Calculated properties

r²SCAN gives pentaniobium trisilicide [I4/mcm] a cell volume (32 atoms) of 511.4 Å³ and a volume per atom of 15.98 Å³. r²SCAN predicts that Nb2Be17 [R-3m] has a cell volume (hexagonal axes) of 504.4 Å³, a number of atoms in the cell of 57 and a volume per atom of 8.850 Å³.